First-principles data

crystal & space group & system & theory & result \\
\hline
Al$_2$Ca$_3$Cu$_2$NdO$_{10}$ & P2$_1$, no. 4 & wavelength: 555, thickness: 200 & DFT (r2SCAN) & lowest of the three principal plasma energies 0.37 eV; second-largest principal plasma energy ħω_p as a fraction of the largest 0.93; reflectivity at 555 nm 8 %; plasmonic FOM (−Re ε/Im ε) at 555 nm 0.00; perceptual lightness L* 37; redness (a*) 17 \\
Ag$_3$O$_2$Rb$_4$ & P321, no. 150 & wavelength: 633, thickness: 10 & r2SCAN+rVV10 & lowest of the three principal plasma energies 0.19 eV; second-largest principal plasma energy ħω_p as a fraction of the largest 0.98; spectral width of the transparent region above the lowest plasmon frequency 0.49 eV; reflectivity at 633 nm 59 %; plasmonic FOM (−Re ε/Im ε) at 633 nm 1.42; perceptual lightness L* 77 \\
N$_7$Ta$_3$Ti$_3$ & R3, no. 146 & wavelength: 633, thickness: 10 & DFT (PBEsol) & lowest of the three principal plasma energies 2.69 eV; second-largest principal plasma energy ħω_p as a fraction of the largest 0.83; reflectivity at 633 nm 71 %; plasmonic FOM (−Re ε/Im ε) at 633 nm 1.22; perceptual lightness L* 80; redness (a*) 3 \\
Ca5La3Cu8O16 & P4/mmm & - & DFT (r2SCAN) & lowest of the three principal plasma energies 0.53 eV; second-largest principal plasma energy ħω_p as a fraction of the largest 1; flat-surface solar absorptance 59 %; luminous transmittance in daylight (10 nm film) 85 %; plasmonic FOM (−Re ε/Im ε) at 633 nm 0.00; reflectivity at 633 nm 13 % \\